We ran DFT-r2SCAN on BaCrO8P2(11-2) [C2/m] (outermost layer O, subsurface O and 2 O, from the bulk band edges) and found that its CBM depth below vacuum is 6.89 eV. We ran DFT-r2SCAN on BaCoN3(001) [C2/m] (outermost layer N, subsurface N, from the bulk band edges) and found that its CBM depth below vacuum is 3.75 eV. When a sheet of Hf2Zr3S7Se3 is calculated with TASK, the CBM depth below vacuum is 4.78 eV. When P4S13V2(011) [P-1] (outermost layer 2 S, subsurface 2 S and S, from the bulk band edges) is calculated with DFT-HSE06, the CBM depth below vacuum is 4.52 eV. We ran DFT-r2SCAN on Hf3O8Zr(112) [I-42m] (outermost layer 2 O, subsurface 2 O and Hf3Zr, from the bulk band edges) and found that its CBM depth below vacuum is 2.52 eV. We ran DFT-HSE06 on half-Heusler PdSbY(111) (outermost layer half a plane of Y, subsurface Sb, from the bulk band edges) and found that its CBM depth below vacuum is 1.62 eV. When double perovskite Ca2CoO6Te(001) (outermost layer Ca2O2, subsurface 2 O, from the bulk band edges) is calculated with r2SCAN+U, the CBM depth below vacuum is 1.57 eV. When the (112) surface of Ti2Ni2GaSb [I-42d] (ending in GaSb over 2 Ni, from the bulk band edges) is calculated with DFT-HSE06, the CBM depth below vacuum is 4.33 eV. When CaCu4O8Sr3(001) [Pmmm] (outermost layer CuO, subsurface SrO, CuO and CaO, from the bulk band edges) is calculated with DFT-HSE06, the CBM depth below vacuum is 4.16 eV. We ran DFT-r2SCAN on AgF6Ir(01-12) [R-3] (outermost layer F, subsurface 2 F, from the bulk band edges) and found that its CBM depth below vacuum is 7.21 eV. We ran mBEEF on BaBi2O6(11-20) [P-31m] (11.2 Å thick) and found that its CBM depth below vacuum is 5.86 eV. We ran r2SCAN+rVV10 on C28H26Mn2N4O10(110) [P-1] (outermost layer H, subsurface MnCH, from the bulk band edges) and found that its CBM depth below vacuum is 3.92 eV. We ran DFT-HSE06 on Mg2Sb2Sr(0001) [P-3m1] (outermost layer Mg, subsurface Sb, from the bulk band edges) and found that its CBM depth below vacuum is 2.62 eV. We ran DFT-r2SCAN on the (001) facet of AgO (argentic oxide) [P21/c] (outermost layer O, subsurface 2 Ag, from the bulk band edges) and found that its CBM depth below vacuum is 5.72 eV. We ran DFT-r2SCAN on the (001) facet of NaAlH4 (sodium tetrahydroaluminate) [I41/a] (outermost layer 2 H, subsurface NaAl, from the bulk band edges) and found that its CBM depth below vacuum is 1.55 eV. We ran DFT-HSE06 on AgF6O2SSb(010) [P21/c] (outermost layer O (out of SO), subsurface F, O, S (out of SO), 2 F, Ag (out of AgSb), Sb (out of AgSb), 2 F, O (out of SO), F, F, F, O, S (out of SO) and 2 F, from the bulk band edges) and found that its CBM depth below vacuum is 5.23 eV. When Cl6HgK2Mn(110) [P-1] (10.8 Å thick) is calculated with DFT-HSE06 (remark: not the ground state), the CBM depth below vacuum is 3.75 eV. We ran DFT-PBEsol on Ba3PoSe2(10-10) [P-3m1] (12.3 Å thick) and found that its CBM depth below vacuum is 2.71 eV. When NaNdO2(100) [I41/amd] (outermost layer NaNdO2, subsurface NaNdO2, from the bulk band edges) is calculated with DFT-r2SCAN (remark: 4f levels left out), the CBM depth below vacuum is 0.48 eV. We ran DFT-r2SCAN on the (100) surface of Sc2WO6 [P42/mnm] (ending in O over 2 O, from the bulk band edges) and found that its CBM depth below vacuum is 4.94 eV. When Co2K6O5(111) [P42/mnm] (outermost layer K2O, subsurface K, from the bulk band edges) is calculated with r2SCAN+U, the CBM depth below vacuum is -0.09 eV. When Hg3SeTe2(010) [Imm2] (6.8 Å thick) is calculated with DFT-HSE06, the CBM depth below vacuum is 4.04 eV. We ran DFT-HSE06 on the (10-10) facet of ZnO (zinc monoxide) [P63mc] (outermost layer Zn2O2, subsurface Zn3O3, from the bulk band edges) and found that its CBM depth below vacuum is 4.52 eV. As measured, ZnO (wurtzite, P63mc) has a surface electron affinity of 4.35 eV. We ran revTPSS on a sheet of Ge2Bi2S5 and found that its CBM depth below vacuum is 5.18 eV. We ran DFT-r2SCAN on CoIrMn2Si2Ti2(100) [P-4m2] (outermost layer TiMnCoSi, subsurface TiMnIrSi, from the bulk band edges) and found that its CBM depth below vacuum is 4.05 eV. We ran DFT-HSE06 on BiPSr2Zn(100) [Cmc21] (8.8 Å thick) and found that its CBM depth below vacuum is 2.69 eV. We ran DFT-r2SCAN on the (100) facet of FeSi2 (iron disilicide) [Cmce] (outermost layer Fe, subsurface 4 Si, from the bulk band edges) and found that its CBM depth below vacuum is 3.49 eV. When BiCuO2(010) [C2/m] (5.4 Å thick) is calculated with AM05, the CBM depth below vacuum is 3.24 eV. When lutetium nickelate perovskite(001) [P21/c] (outermost layer half a plane of O, subsurface LuO, from the bulk band edges) is calculated with DFT-HSE06, the CBM depth below vacuum is 5.45 eV. We ran DFT (LDA) on the point defect Te_{Se} (site 1 of 2) in a sheet of Sb2Se3 (diantimony triselenide) (1 of 18 replaced) (remark: doubtful: the result may have an error that comes from the set-up or the analysis) and found that its CBM depth below vacuum is 4.09 eV. We ran DFT-r2SCAN on the (100) facet of zircon (ZrSiO4) (outermost layer O, subsurface ZrSiO2, from the bulk band edges) and found that its CBM depth below vacuum is 2.91 eV. We ran DFT-r2SCAN on Ca6MnN5(10-11) [P63/mcm] (outermost layer N, subsurface Ca and MnN, from the bulk band edges) and found that its CBM depth below vacuum is 1.39 eV.